AM05 gives Hf1 Mo1 Ni1 Ti1 (F4̄3m) a unit cell volume of 243.7 Å³ and a number of formula units Z of 4. AM05 gives Ag1 Sn3 (P3̄m1) a unit cell volume of 96.69 Å³ and a number of atoms in the cell of 4. HSE06 gives Ag2 Ga3 Mg2 Na1 S8 (P2) a unit cell volume of 357.6 Å³ and a number of formula units Z of 1. PET-OMat-S (machine-learned potential) predicts that B2 GdMg has a unit cell volume of 56.39 Å³ and a number of formula units Z of 1. r2SCAN predicts that Ba1 Ge3 Mg4 (P4/mmm) has a unit cell volume (Z = 1) of 187.3 Å³. PET-MAD-S 1.6+D3(BJ) (machine-learned potential) gives Cd3 Te5 Zn2 (R3m) a unit cell volume (hexagonal axes) of 954.7 Å³, a number of formula units Z of 3 and a volume per atom of 31.82 Å³. r2SCAN predicts that C3 Cr4 Ge3 Zr2 (C2/c) has a unit cell volume of 619.2 Å³ and a number of formula units Z of 4. r2SCAN gives La2 Lu1 N7 Th4 (P1) a unit cell volume of 238.4 Å³, a number of atoms in the cell of 14 and a volume per atom of 17.03 Å³. r2SCAN+D3(BJ)-ATM gives Nb2 S8 Sn1 Zr1 (P3m1) a unit cell volume (Z = 1) of 255.6 Å³. PET-OMat-S (machine-learned potential) gives Co1 Mn3 Sn4 Y2 (P4̄m2) a unit cell volume of 209.0 Å³, a number of atoms in the cell of 10 and a volume per atom of 20.90 Å³. r2SCAN predicts that Pt5IrGe3 (Amm2) has a unit cell volume of 277.9 Å³, a number of formula units Z of 2 and a volume per atom of 15.44 Å³. r2SCAN+D3(BJ)-ATM predicts that Al2 Cu1 Pd6 (Fmmm) has a unit cell volume of 503.4 Å³ and a number of atoms in the cell of 36. r2SCAN gives Au1 Li24 Nb7 O32 (R3m) a unit cell volume (hexagonal axes) of 1780 Å³ and a number of formula units Z of 3. r2SCAN+U gives Br8 Ca2 Na1 Pu1 (P2/m) a unit cell volume (Z = 1) of 401.6 Å³. r2SCAN+rVV10 gives Al1 Cd4 P1 Te4 (P2₁) a unit cell volume of 2504 Å³ and a number of formula units Z of 8. PBE predicts that BaCd2Sb2 (P-3m1) has a unit cell volume of 167.6 Å³ and a number of formula units Z of 1. HSE06 gives MgCdSSe (Cm) a unit cell volume (16 atoms) of 412.9 Å³. OFR2 gives Cs2 H6 Ni1 Pd1 (P3̄m1) a unit cell volume of 161.3 Å³ and a number of atoms in the cell of 10. HSE06+D3 gives Se1 Sn1 (Cmc2₁) a unit cell volume (Z = 4) of 201.4 Å³. HSE06 gives AgCuHgSiSe4 (I-4) a unit cell volume (16 atoms) of 389.0 Å³ and a volume per atom of 24.31 Å³. r2SCAN predicts that MoRuB4 (Pmmn) has a unit cell volume of 109.6 Å³, a number of atoms in the cell of 12 and a volume per atom of 9.130 Å³. LDA gives Ca5 Mg1 (C2/m) a unit cell volume (Z = 2) of 442.3 Å³. PET-MAD-S 1.6 (machine-learned potential) gives Bi1 Mg4 P2 Rb1 (R3̄m) a unit cell volume (hexagonal axes, 24 atoms) of 653.4 Å³ and a volume per atom of 27.22 Å³. r2SCAN+rVV10 gives Mo2 Nb3 Ni3 Ru3 W1 (P1̄) a unit cell volume (Z = 1) of 170.0 Å³.